Calculated properties

r2SCAN+SOC gives electrons in the conduction band of BaVO<sub>6</sub>As [P2<sub>1</sub>/c, #14] (remark: The electrons are so heavy that they may hop rather than move in bands, which the calculation assumes) a thermoelectric power (TEP) at 600 K with doping of 1e+18 per cubic centimetre of -770 μV/K, a thermoelectric power (TEP) at 600 K with doping of 1e+19 per cubic centimetre of -572 μV/K, a thermoelectric power (TEP) at 600 K with doping of 1e+20 per cubic centimetre of -373 μV/K and a thermoelectric power (TEP) at 600 K with doping of 1e+21 per cubic centimetre of -167 μV/K.

DFT (PBEsol) gives InCd<sub>2</sub>Ba<sub>2</sub> [Immm, #71] a theoretical energy band gap of 0.00 eV.

HSE06 hybrid DFT gives interstitial Cu in amorphous MgAl2O4 (mean over sites) (remark: this method failed its lab check; a learned potential made the glass) a charge-state transition level (−1/+1) referenced to the VBM of 4.34 eV and a charge-state transition level (−1/+1) under the CBM of 0.84 eV.

PET-OMat-S (machine-learned potential) predicts that ordered MnAl<sub>0.5</sub>Ga<sub>0.5</sub> [P4/mmm, #123] has a volume per atom of 12.9 A^3/atom.

HSE06 hybrid DFT gives Ta<sub>2</sub>MnSr<sub>3</sub>O<sub>9</sub> [P-3m1, #164] a theoretical energy band gap of 2.93 eV.

r2SCAN meta-GGA gives Cu4Si3 [R-3m] a crystallographic density D<sub>x</sub> of 5.63 g/cm^3, a ΔE vs. competing phases of 167 meV atom⁻¹, an atomisation energy per atom of 4.12 eV per atom and a total DOS at the Fermi energy of 0.18 per eV per atom.

r2SCAN meta-GGA gives Ir<sub>8</sub>Ru [I4/mmm, #139] a crystallographic density D<sub>x</sub> of 21.41 g/cm^3, a ΔE vs. competing phases of -5 meV atom⁻¹, an atomisation energy per atom of 7.06 eV per atom and a total DOS at the Fermi energy of 0.72 per eV per atom.

HSE06 hybrid DFT predicts that SnGaBaCsTe<sub>4</sub> [P2<sub>1</sub>/c, #14] has a theoretical energy band gap of 2.24 eV.

DFT (PBEsol) gives BiLiSi<sub>2</sub>O<sub>6</sub> [R3, #146] a reciprocal of the direction-averaged inverse hole effective mass of 1.193 m_e.

LAK gives Mo<sub>2</sub>W<sub>2</sub>SSe<sub>7</sub> [P3m1, #156] (remark: doubtful: it includes the strain energy of another functional's geometry) a formation energy from the elements of -0.60 eV per atom.

r2SCAN+rVV10 predicts that BiLa<sub>6</sub>As<sub>3</sub>Te<sub>2</sub> [C2/m, #12] has a rigidity modulus of 36.9 GPa, a Young modulus of 93.1 GPa, a Poisson's ratio ν of 0.26, a crystallographic density D<sub>x</sub> of 6.61 g/cm^3, a B of 65.1 GPa and an elastic anisotropy (universal index) of 1.5.

r2SCAN meta-GGA gives Al<sub>9</sub>Sr<sub>3</sub>Ba<sub>2</sub> [R-3m, #166] an average net Bader charge per Ba atom of 0.99 e, an average net Bader charge per Sr atom of 1.25 e and an average net Bader charge per Al atom of -0.64 e.